{"formula": "Hg2Ga2I7", "sg": "P1, no. 1", "xc": "r2SCAN+rVV10", "E_above_hull [meV per atom]": 82, "cohesive energy [eV atom⁻¹]": 1.99, "electronic DOS g(EF) [per eV per atom]": 0.22, "γ_bare [mJ/(mol K²)]": 5.6, "crystallographic density Dx [g/cc]": 5.54, "formation energy with SOC [eV atom⁻¹]": -0.356}
{"formula": "CoMn3N4", "sg": "Pm-3m, no. 221", "xc": "r2SCAN, harmonic, at constant volume", "harmonic phonon specific heat Cph at 298 K using the r2SCAN functional [J/(mol K)]": 162.4}